First-principles data

| formula | space group | case | method | polar optical phonon (POP) fraction of intrinsic hole scattering at room temperature [%] | polar optical phonon scattering rate of holes in the pure crystal at room temperature [per ps] | AMSET-predicted Seebeck coefficient α at n_h = 10¹⁹ cm⁻³ and T = 300 K [μV K⁻¹] |
|---|---|---|---|---|---|---|
| AuBI4 | P-42c | temperature: 300, bands: hse06, carriers: holes, doping: 19 | AMSET (r²SCAN's bands fitted to HSE06's, with spin-orbit coupling) | 98 | 266.9 | 279 |